[r2SCAN+rVV10 with HSE06 band edges] triclinic RbSbS2 (P-1, no. 2), substitutional Cr impurity at the Sb site (Cr_{Sb}), 2i position, fractional coordinates 0.28, 0.99, 0.59 (remark: further charges may be stable): 0–0 transition energy for hole capture starting from charge state -1 = 1.61 eV, Franck-Condon shift d_FC for capture of a hole by a center of charge -1 = 0.60 eV, mean phonon energy E_ph for capture of a hole by the -1 charge state = 27 meV, lower-bound Huang-Rhys factor for capture of a hole by the defect with charge -1 = 22.8, classical nonradiative hole-trapping barrier (defect charge -1 before capture) = 0.42 eV, photoluminescence peak energy for radiative recombination of a valence-band hole with the defect in charge state -1 = 1.01 eV
[DD-RSH-CAM] Ruddlesden–Popper Sr3Ti2O7 (I4/mmm), Nb on Ti's site: 0–0 transition energy for hole capture starting from charge state 0 = 4.18 eV, mean phonon energy E_ph for capture of a hole by the 0 charge state = 94 meV, photoluminescence peak energy for radiative recombination of a valence-band hole with the defect in charge state 0 = 3.48 eV
[r2SCAN+rVV10 with HSE06 band edges] PtOF2 (Pca21), Ni on Pt's site (remark: further charges may be stable): zero-phonon line (ZPL) for electron capture at q = 0 = 1.34 eV, relaxation energy for electron capture in charge state 0 = 0.23 eV, average phonon energy for electron capture in charge state 0 = 41 meV, Huang–Rhys factor S (lower bound, electron capture, q = 0) = 5.7, classical activation energy for non-radiative electron capture by a centre of charge 0 = 1.31 eV, PL peak position for radiative electron capture by the 0 charge state = 1.10 eV
[r2SCAN with HSE06 band edges] tetragonal YBi(PO4)2 (I-4m2, no. 119), substitutional N impurity at the O site (N_{O}), 8i position, fractional coordinates 0.17, 0, 0.66: zero-phonon line (ZPL) for electron capture at q = 0 = 4.41 eV, relaxation energy for electron capture in charge state 0 = 1.47 eV, average phonon energy for electron capture in charge state 0 = 72 meV, Huang–Rhys factor S (lower bound, electron capture, q = 0) = 20.6, PL peak position for radiative electron capture by the 0 charge state = 2.93 eV
[r2SCAN with HSE06 band edges] cubic Ni2Sc2O7 (Fd-3m, no. 227), O vacancy (V_{O}), Wyckoff site 48f, x = 0.34, y = 0.12, z = 0.12: zero-phonon line (ZPL) for electron capture at q = +2 = 1.04 eV, relaxation energy for electron capture in charge state +2 = 0.17 eV, average phonon energy for electron capture in charge state +2 = 57 meV, Huang–Rhys factor S (lower bound, electron capture, q = +2) = 3.0, classical activation energy for non-radiative electron capture by a centre of charge +2 = 1.09 eV, PL peak position for radiative electron capture by the +2 charge state = 0.87 eV
[r2SCAN with HSE06 band edges] tetragonal MgGeN2 (I-42d, no. 122), substitutional Al impurity at the Ge site (Al_{Ge}) (remark: further charges may be stable): zero-phonon line (ZPL) for electron capture at q = 0 = 3.14 eV, relaxation energy for electron capture in charge state 0 = 0.59 eV, average phonon energy for electron capture in charge state 0 = 68 meV, Huang–Rhys factor S (lower bound, electron capture, q = 0) = 8.8, classical activation energy for non-radiative electron capture by a centre of charge 0 = 2.71 eV, PL peak position for radiative electron capture by the 0 charge state = 2.54 eV
[HSE06] cubic C (Fd-3m, no. 227), N substitutional (N_{C}): 0–0 transition energy for hole capture starting from charge state 0 = 3.48 eV, Franck-Condon shift d_FC for capture of a hole by a center of charge 0 = 1.36 eV, mean phonon energy E_ph for capture of a hole by the 0 charge state = 72 meV, lower-bound Huang-Rhys factor for capture of a hole by the defect with charge 0 = 18.7, classical nonradiative hole-trapping barrier (defect charge 0 before capture) = 0.83 eV, photoluminescence peak energy for radiative recombination of a valence-band hole with the defect in charge state 0 = 2.12 eV
[r2SCAN with HSE06 band edges] monoclinic Rb2Na3ReO6 (C2/m, no. 12), substitutional Co impurity at the Re site (Co_{Re}) (remark: further charges may be stable): zero-phonon line (ZPL) for electron capture at q = +1 = 1.97 eV, relaxation energy for electron capture in charge state +1 = 0.71 eV, average phonon energy for electron capture in charge state +1 = 98 meV, classical activation energy for non-radiative electron capture by a centre of charge +1 = 0.56 eV, PL peak position for radiative electron capture by the +1 charge state = 1.26 eV, luminescence band width at 300 K for capture of an electron by the defect with charge +1 = 0.63 eV